SrGa$_4$ (I4/mmm, tetragonal) was studied in PBEsol with the coupling to phonons, where its γ equals 3.00 mJ/(mol K²). Within PBEsol with the coupling to phonons, LaNiN (P4$_2$/mmc, tetragonal) is found to have a γ of 4.15 mJ/(mol K²). Ti$_3$HgC (Pm$\bar{3}$m, cubic) was studied in PBEsol with the coupling to phonons, where its γ equals 11.71 mJ/(mol K²). Os$_2$TiAl (Fm$\bar{3}$m, cubic) was studied in PBEsol with the coupling to phonons, where its γ equals 8.28 mJ/(mol K²). Within PBEsol with the coupling to phonons, PdGaSi (F-43m) is found to have a γ of 3.38 mJ/(mol K²). Within PBEsol with the coupling to phonons, NaTl$_2$Sn (I4/mmm, tetragonal) is found to have a γ of 6.99 mJ/(mol K²). Within PBEsol with the coupling to phonons, Ac$_2$Rh$_3$Zn (R$\bar{3}$m, rhombohedral) is found to have a γ of 11.98 mJ/(mol K²). Within PBEsol with the coupling to phonons, AlHfTc₂ (#225) is found to have a γ of 18.16 mJ/(mol K²). Within PBEsol with the coupling to phonons, TlPb$_6$S$_7$ (R$\bar{3}$, rhombohedral) is found to have a γ of 15.75 mJ/(mol K²). OsHg$_3$ (Pm$\bar{3}$m, cubic) was studied in PBEsol with the coupling to phonons, where its γ equals 2.92 mJ/(mol K²). Within PBEsol with the coupling to phonons, Mo$_3$Tc (Fm$\bar{3}$m, cubic) is found to have a γ of 24.90 mJ/(mol K²). NaBa$_2$O (Cmme, orthorhombic) was studied in PBEsol with the coupling to phonons, where its γ equals 5.32 mJ/(mol K²). RuCuBe2 (Fm-3m) was studied in PBEsol with the coupling to phonons, where its γ equals 2.84 mJ/(mol K²). Within PBEsol with the coupling to phonons, LaTh$_2$ (P$\bar{3}$m1, trigonal) is found to have a γ of 20.38 mJ/(mol K²). Within PBEsol with the coupling to phonons, RhS$_2$ (rhodium disulfide) (Pa$\bar{3}$, cubic) is found to have a γ of 12.94 mJ/(mol K²). Th$_4$C$_3$N (Pm$\bar{3}$m, cubic) was studied in PBEsol with the coupling to phonons, where its γ equals 15.47 mJ/(mol K²). Within PBEsol with the coupling to phonons, La3NiPt4 (P-6) is found to have a γ of 10.39 mJ/(mol K²). Within PBEsol with the coupling to phonons, MoSi2-type Zr2Pd (I4/mmm) is found to have a γ of 6.21 mJ/(mol K²). Within PBEsol with the coupling to phonons, La$_5$ThIn$_2$ (P4/mmm, tetragonal) is found to have a γ of 66.69 mJ/(mol K²). Ba$_2$BeSi$_3$ (Imm2, orthorhombic) was studied in PBEsol with the coupling to phonons, where its γ equals 7.29 mJ/(mol K²). Within PBEsol with the coupling to phonons, ThIr2Ge2 (P4/nmm) is found to have a γ of 12.38 mJ/(mol K²). Lu$_2$NiPd (P4/mmm, tetragonal) was studied in PBEsol with the coupling to phonons, where its γ equals 7.39 mJ/(mol K²). SrRh$_3$Ga$_2$ (P6/mmm, hexagonal) was studied in PBEsol with the coupling to phonons, where its γ equals 11.72 mJ/(mol K²). LaReSi2 (Cmcm) was studied in PBEsol with the coupling to phonons, where its γ equals 6.48 mJ/(mol K²).